Computed values

Within r2SCAN+rVV10, K3V5O14 (P-1) is found to have a total magnetic moment per formula unit of 0.00 μB.